Simulation summary

Fe3Ge (Cmcm); PBEsol (remark: another spin order may be lower); magnetic moment: 6.20 μB/formula unit
Cu2NiO3 (Pmmn); r2SCAN; total magnetic moment: 0.00 μB per formula unit